Calculated properties

compound; symmetry; system; method; remark; result
rock-salt MnN(211) surface; -; -; r2SCAN; -; surface energy 2.0 J/m²
BeGa2GeAs4; I-42m; -; r2SCAN; -; "density 5.09 g/cm³; energy above competing phases 10 meV/atom; cohesive energy 3.44 eV/atom"
Hf2RuPdSb2; I-42d; T/K = 300; r2SCAN; -; "median free path (heat carriers) 70 nm; median speed (heat carriers) 2.4 km/s; median lifetime (heat carriers) 23 ps"
PdAuGa4; P4/mmm; -; r2SCAN; -; "elastic constant (C11) 123 GPa; elastic constant (C12) 73.3 GPa; elastic constant (C13) 88.1 GPa; elastic constant (C33) 113 GPa; elastic constant (C44) 26.8 GPa; elastic constant (C66) 12.5 GPa"
Li6CrI8; I4/mmm; -; r²SCAN+U+rVV10; -; net moment 0.3 μB per atom
Na3Ho2ErS6; C2/m; -; r2SCAN; 4f levels left out; "energy above hull 0.0 meV/atom; density 4.72 g/cm³"
La2ZrRh4Sb3; P-4m2; -; r2SCAN; -; states at the Fermi level 0.73 per eV per atom
BaSn2; P-3m1; -; PBEsol; -; energy of formation -0.6 eV per atom
BiAsS; C2/m; external pressure of 1 GPa; rVV10; without LO-TO splitting; top optical phonon 201 cm⁻¹
MgPt2Ga; P63/mmc; neutral C interstitial (C_i), 32-atom simulation cell, with respect to the elemental phases; PET-OMAD-S (machine-learned potential); -; defect formation energy 2.8 eV
CaAu4ZnGa2; R-3m; -; r2SCAN; -; "interband ε2 (3 eV) 9.6; interband ε2 (5 eV) 4.4"
CaW2O(PO4)2; Pnma; -; r²SCAN+U; -; "field gradient Vzz (Ca) -1.32 ×10²¹ V/m²; field gradient's asymmetry (Ca) 0.65; quadrupole coupling size (Ca) 1.30 MHz; highest NQR line (Ca) 0.267 MHz"